{"compound": "VPt7", "space_group": "Fm-3m", "method": "PBEsol", "remark": "doubtful", "total magnetic moment per atom [μB per atom]": 0.15}
{"compound": "RuTa₂O₇", "space_group": "No. 14", "method": "r2SCAN+rVV10", "total magnetic moment per atom [μB per atom]": 0.00}
{"compound": "potassium auride", "space_group": "No. 63", "method": "r2SCAN", "total magnetic moment per atom [μB per atom]": 0.00}
{"compound": "AuCrF₇", "space_group": "No. 2", "method": "r2SCAN+U+rVV10", "total magnetic moment per atom [μB per atom]": 0.00}
{"compound": "AuInI₄", "space_group": "No. 11", "method": "r2SCAN+rVV10", "total magnetic moment per atom [μB per atom]": 0.00}
{"compound": "Ca2MnZnO2SeS", "space_group": "P3m1", "method": "PBEsol", "remark": "doubtful: a reported test of magnetic order or of stability may not show what is said of it", "total magnetic moment per atom [μB per atom]": 0.62}
{"compound": "TiMnPtZn", "space_group": "No. 119", "method": "PBEsol+SOC", "total magnetic moment per atom [μB per atom]": 0.00}
{"compound": "MoVS₂Se₂", "space_group": "No. 187", "method": "rVV10", "total magnetic moment per atom [μB per atom]": 0.13}